First-principles data

Crystal, Space group, Method, States at the Fermi level [per eV per atom]
Mg6PtIn, R-3m, r²SCAN, 0.29
Ni2VS3, P21/m, r2SCAN+rVV10, 0.46
Mg4AgIn5, P4/mmm, r²SCAN, 0.33
NdMgSi2, I41/amd, r²SCAN, 0.24